r2SCAN meta-GGA gives S2 Se3 Sn1 Y6 (C2/m) a reflectance at 450 nm of 27 %, a reflectance at 550 nm of 31 %, a reflectance at 633 nm of 36 % and a reflectance at 650 nm of 37 %.